* Ba₄Au₃Ge (Pmm2): r²SCAN E above hull 49 meV atom⁻¹, cohesive energy 3.51 eV/atom, density of states at the Fermi level 0.60 per eV per atom, unrenormalized Sommerfeld coefficient γ0 11.36 mJ/(mol K²), ρ 7.48 g/cc, formation enthalpy with spin-orbit coupling -0.720 eV/atom